DFT results

CrLiRb2I6 (10-10) surface in P-3m1, 20.5 Å thin film / DFT-r2SCAN / magnetic moment per atom: 0.3 Bohr magnetons per atom
MgB12H12 (magnesium dodecahydrododecaborate) in R-3 / DFT-r2SCAN / magnetic moment per atom: 0.0 Bohr magnetons per atom
CuRuNiSi in F-43m / DFT-r2SCAN / magnetic moment per atom: 0.0 Bohr magnetons per atom
Eu3Dy2Si3 in P63/mcm / DFT-r2SCAN (remark: 4f moments left out; the magnetic order is undecided) / magnetic moment per atom: 0.0 Bohr magnetons per atom
ReCsCl2F6 in P21/c / DFT-r2SCAN / magnetic moment per atom: 0.2 Bohr magnetons per atom
ZnCo6Zr5 in Immm / DFT-r2SCAN / magnetic moment per atom: 0.4 Bohr magnetons per atom
LiSnF5 in C2/c / DFT-r2SCAN / magnetic moment per atom: 0.0 Bohr magnetons per atom
NiAl2 in P-62m / DFT-r2SCAN / magnetic moment per atom: 0.0 Bohr magnetons per atom
RuFeP2 in P21/m / DFT-r2SCAN / magnetic moment per atom: 0.0 Bohr magnetons per atom
CoAgPO4 in P-1 / r²SCAN+U / magnetic moment per atom: 0.0 Bohr magnetons per atom
GeSi7 in P-43m / r²SCAN+rVV10 / magnetic moment per atom: 0.0 Bohr magnetons per atom
MoV2BaO8 in C2/m / DFT-HSE06 / magnetic moment per atom: 0.2 Bohr magnetons per atom